Computed values

r²SCAN run on SnAg2Te3 (100) surface (space group #36), t_film = 6.7 Å finished: E_vac − E_CBM = 4.38 eV
r²SCAN run on InHf2ScN (space group #123) finished: formation energy from the elements = -0.96 eV/atom